Computed values

Q: What does r2SCAN+rVV10 give for La₃BiS₆ (R3̄)?
A: The total magnetic moment is 0.00 μB per formula unit.

Task: estimate the HSE06 result for La₂TaSbO₈ (I4̄).
Answer: total magnetic moment 0.00 μB per formula unit

Q: What does r2SCAN give for YbMgB₂₄C₄ (Imm2)?
A: The total magnetic moment is 0.00 μB per formula unit.

Task: estimate the r2SCAN+rVV10 result for pyrochlore samarium digermanate (remark: 4f moments left out).
Answer: total magnetic moment 0.00 μB per formula unit

Q: What does r2SCAN give for LuNiIn (P6̄2m)?
A: The total magnetic moment is 0.00 μB per formula unit.

Task: estimate the r2SCAN result for Sc₆IrO₁₂ (R3̄).
Answer: total magnetic moment 0.00 μB per formula unit

Task: estimate the r2SCAN result for HfZn₃ (Cmcm).
Answer: total magnetic moment 0.00 μB per formula unit

Task: estimate the PBE result for cubic double perovskite CoPb₂TeO₆ (remark: not the ground state).
Answer: total magnetic moment 3.05 μB per formula unit

Q: What does HSE06 give for monoclinic perovskite PrNiO₃ (remark: 4f moments left out)?
A: The total magnetic moment is 0.00 μB per formula unit.

Task: estimate the PBEsol result for YRuIrSn (F4̄3m).
Answer: total magnetic moment 0.00 μB per formula unit

Q: What does r2SCAN give for Ta₅Nb₂ (P6/mmm)?
A: The total magnetic moment is 0.00 μB per formula unit.

Q: What does PBE give for LaCrGe₃ (P6₃/mmc) (remark: other calculations of this phase find no net moment)?
A: The total magnetic moment is 1.30 μB per formula unit.

Q: What does r2SCAN give for Co3Al3Si (R-3m)?
A: The total magnetic moment is 1.41 μB per formula unit.

Task: estimate the r2SCAN result for Na₉Li₄Fe₃Zr₃Ti₅O₂₇ (P1).
Answer: total magnetic moment 0.00 μB per formula unit

Q: What does PBEsol+SOC give for MnNiPdSe₆ (P312) (remark: not the ground state)?
A: The total magnetic moment is 2.81 μB per formula unit.

Q: What does HSE06 give for Cr₃MnO₈ (Cm) (remark: another spin order may be lower)?
A: The total magnetic moment is 9.0 μB per formula unit.

Task: estimate the PBEsol result for Mg₄Pt₅ZnGe₅ (I4̄).
Answer: total magnetic moment 0.00 μB per formula unit

Task: estimate the r2SCAN+rVV10 result for TbAlSi₂O₇ (P2₁/c) (remark: 4f moments left out).
Answer: total magnetic moment 0.00 μB per formula unit

Task: estimate the r2SCAN result for Eu₂Sc₂Sn₂O (I4/mmm).
Answer: total magnetic moment 13.95 μB per formula unit

Task: estimate the WC result for UPd₂Sn₃ (P6/mmm) (remark: not the ground state).
Answer: total magnetic moment 2.88 μB per formula unit

Task: estimate the r2SCAN+U result for Hg₂Ni₃TeO₈ (P2/c).
Answer: total magnetic moment 0.00 μB per formula unit

Q: What does r2SCAN give for Ba(BrO₃)Br (Pnma)?
A: The total magnetic moment is 0.00 μB per formula unit.

Q: What does r2SCAN+D4 give for Ge₃TeSe₂ (P3m1)?
A: The total magnetic moment is 0.00 μB per formula unit.

Task: estimate the r2SCAN+U+rVV10 result for Cs₆Fe₂O₅ (Cm).
Answer: total magnetic moment 0.00 μB per formula unit

Q: What does PBE+U give for K₃VF₇ (P4/mbm) (remark: another spin order may be lower)?
A: The total magnetic moment is 1.00 μB per formula unit.

Task: estimate the rev-vdW-DF2 result for Co₃Cu₅ (P4mm) (remark: another spin order may be lower).
Answer: total magnetic moment 4.70 μB per formula unit

Q: What does r2SCAN+rVV10 give for Ca₃S₂Br₂ (R3̄m)?
A: The total magnetic moment is 0.00 μB per formula unit.

Q: What does PBEsol give for Co2NiCu (P-6m2) (remark: another spin order may be lower)?
A: The total magnetic moment is 4.01 μB per formula unit.

Task: estimate the r2SCAN+rVV10 result for Ba2ZnPaS5 (Cmc21).
Answer: total magnetic moment 0.00 μB per formula unit

Task: estimate the r2SCAN result for TlGa15As16 (I-43m).
Answer: total magnetic moment 0.00 μB per formula unit

Task: estimate the r2SCAN result for Bi₃O₃S (P3̄1m).
Answer: total magnetic moment 0.00 μB per formula unit

Task: estimate the r2SCAN+rVV10 result for Ga2Ge2O7 (C2/c).
Answer: total magnetic moment 0.00 μB per formula unit